DFT results

r2SCAN predicts that HfSb (space group Cmcm) has a cell volume V of 550.6 Å³, a number of formula units Z of 12 and a volume per atom of 22.94 Å³.